Computed values

* trigonal NbCrW2Os12 (space group P3m1, #156): DFT-PBEsol electronic density of states near the Fermi level (within about 0.4 eV) 0.848 states/eV per atom, enthalpy of mixing ΔH_mix from the P-3m1 end members NbWOs6 and CrWOs6 8.709 meV atom⁻¹
* tetragonal IrGaO4 (space group I41md, #109): DFT-PBEsol electronic density of states near the Fermi level (within about 0.4 eV) 0.386 states/eV per atom
* D019 MoRh3 (space group P63/mmc, #194): DFT-r2SCAN electronic density of states near the Fermi level (within about 0.4 eV) 0.783 states/eV per atom, highest zone-center phonon frequency of the computed cell 238.6 cm-1
* monoclinic Ru2Ni6Si3Ge (space group Pm, #6), +0.5% biaxial strain in the (100) plane: DFT-PBEsol electronic density of states near the Fermi level (within about 0.4 eV) 0.612 states/eV per atom, E(ε) − E(0) 0.464 meV atom⁻¹, average in-plane stress (tensile positive) 1.227 GPa
* trigonal IrGe4 (space group P3121, #152), cadmium replacing germanium (CdGe) (site 2 of 3), 1 in 24: DFT-PBEsol electronic density of states near the Fermi level (within about 0.4 eV) 0.297 states/eV per atom
* InAlAs2 (space group Amm2): DFT-HSE06 electronic density of states near the Fermi level (within about 0.4 eV) 0.285 states/eV per atom
* orthorhombic MnFe14Al (space group Cmmm, #65), +0.5% uniaxial strain along [001]: DFT-PBEsol electronic density of states near the Fermi level (within about 0.4 eV) 1.042 states/eV per atom, spin polarization around the Fermi energy 25.06 %, highest spin magnetic moment among all atomic sites 2.189 Bohr magnetons, E(ε) − E(0) 0.201 meV atom⁻¹, stress along the uniaxial loading direction (positive for tension) 1.339 GPa
* NbWMoFe (space group Imm2): DFT-HSE06 electronic density of states near the Fermi level (within about 0.4 eV) 0.541 states/eV per atom, spin polarization around the Fermi energy 18.41 %, highest spin magnetic moment among all atomic sites 3.067 Bohr magnetons
* orthorhombic Mn2ZrCSi (space group Cmcm, #63), iron replacing manganese (FeMn), 1 in 12: DFT-PBEsol electronic density of states near the Fermi level (within about 0.4 eV) 0.709 states/eV per atom, spin polarization around the Fermi energy -6.13 %, net μ_spin per cell 10.17 Bohr magnetons, highest spin magnetic moment among all atomic sites 0.941 Bohr magnetons
* tetragonal Ni2InBi3 (space group P42/mcm, #132): DFT (LDA) electronic density of states near the Fermi level (within about 0.4 eV) 0.576 states/eV per atom
* cubic Au2ZnGa3 (space group Pn-3m, #224): rSCAN (remark: doubtful) electronic density of states near the Fermi level (within about 0.4 eV) 0.332 states/eV per atom
* monoclinic ZrTi3V2Si6 (space group Pm, #6): DFT-r2SCAN electronic density of states near the Fermi level (within about 0.4 eV) 0.610 states/eV per atom
* rhombohedral Nb3WO6 (space group R3, #146): HSE12 electronic density of states near the Fermi level (within about 0.4 eV) 0.412 states/eV per atom
* Mn3Si (space group Fm-3m), Rh substituting for Si, 6.25% Rh: DFT-PBEsol (remark: doubtful) electronic density of states near the Fermi level (within about 0.4 eV) 0.976 states/eV per atom, spin polarization around the Fermi energy 58.59 %, net μ_spin per cell 17.24 Bohr magnetons, highest spin magnetic moment among all atomic sites 2.219 Bohr magnetons
* La2Ni2GeSi (space group P4mm), neutral Ni-on-Ge antisite, 24-atom cell: MS2 electronic density of states near the Fermi level (within about 0.4 eV) 0.801 states/eV per atom
* CrIr3 (space group Pm-3m): DFT-r2SCAN electronic density of states near the Fermi level (within about 0.4 eV) 0.700 states/eV per atom, spin polarization around the Fermi energy 32.63 %, highest spin magnetic moment among all atomic sites 2.432 Bohr magnetons